Simulation summary

[r²SCAN] Ga3Mo4V2C3 in #15: free-carrier plasma frequency = 3.69 eV, root-mean-square Fermi velocity = 3.35 ×10⁵ m/s, ρλ = 13.4 ×10⁻¹⁶ Ω m², minimum plasma energy ħω_p = 2.03 eV, highest plasma frequency ωp in any direction = 4.33 eV, ρ × λ (best axis) = 10.0 ×10⁻¹⁶ Ω m²
[HSE06 + spin-orbit coupling] MgNaF3 in #63, p-type transport: maximum S²σ/τ at room temperature = 23 ×10¹⁰ W/(m K² s), maximum S²σ/τ at 600 K = 33 ×10¹⁰ W/(m K² s), maximum S²σ/τ at 900 K = 33 ×10¹⁰ W/(m K² s)
[r²SCAN] RbZn2HP2O8 in #2, (010) surface plane, top layer O, then ZnO, from the bulk band edges: surface electron affinity = 2.17 eV
[r2SCAN+rVV10] CaBi2S4 in Pnma: Ca rms displacement from equilibrium along a, ⟨u_a²⟩^(1/2), at 298 K = 0.114 angstrom, u_rms(Ca) along b at 298 K = 0.097 angstrom, u_rms,∥c(Ca, 298 K) = 0.133 angstrom, Bi rms displacement from equilibrium along a, ⟨u_a²⟩^(1/2), at 298 K = 0.115 angstrom, u_rms(Bi) along b at 298 K = 0.100 angstrom, u_rms,∥c(Bi, 298 K) = 0.122 angstrom